Simulation summary

Q: What does GFN1-xTB (tight binding) give for PbGe2Si5 (Pmm2)?
A: The volume of the unit cell (8 atoms) is 198.0 Å³.

Task: estimate the MACE-MPA-0 (machine-learned potential) result for SnRuSr2O6 (P4/mmm).
Answer: unit cell volume 132.9 Å³ and number of atoms in the cell 10

Q: What does r2SCAN+D4 give for AlN?
A: The unit cell volume is 41.20 Å³ and the number of atoms in the cell is 4.

Task: estimate the r2SCAN+U+rVV10 result for Sc2MnBaS5 (P21/m).
Answer: unit-cell volume 832.0 Å³ and number of formula units Z 4

Task: estimate the DFT (r2SCAN) result for WFe5 (P4/mmm).
Answer: unit cell volume 73.50 Å³ and number of formula units Z 1

Q: What does DFT (r2SCAN) give for Ga4AuIr3Y2 (P-4m2)?
A: The unit cell volume (10 atoms) is 181.6 Å³.

Q: What does DFT (PBEsol) give for TiGeSi (P4/mmm)?
A: The conventional cell volume is 89.09 Å³, the number of formula units Z is 2 and the volume per atom is 14.85 Å³.

Q: What does PET-MAD-S 1.6 (machine-learned potential) give for MgV2O6 (C2/m)?
A: The volume of the conventional unit cell (18 atoms) is 201.1 Å³ and the volume per atom is 11.17 Å³.

Q: What does DFT (r2SCAN) give for AgAu (P4/mmm)?
A: The cell volume is 34.74 Å³ and the number of formula units Z is 1.

Q: What does BLYP give for Al6As (R-3m)?
A: The conventional cell volume (hexagonal axes) is 1149 Å³, the number of atoms in the cell is 42 and the volume per atom is 27.36 Å³.

Q: What does DFT (r2SCAN) give for Nb2CaO6 (C2/m) (remark: doubtful: the cells may differ in a second way, such as a distortion that only some of them made, so their differences needn't come from the stated change)?
A: The unit cell volume (Z = 2) is 248.5 Å³.

Q: What does r2SCAN+D3(BJ) give for W4S3Se5 (P3m1)?
A: The cell volume V is 234.2 Å³, the number of formula units Z is 1 and the volume per atom is 19.52 Å³.